* barium monoferrite (#14): r2SCAN+U volume of the unit cell (Z = 8) 883.1 Å³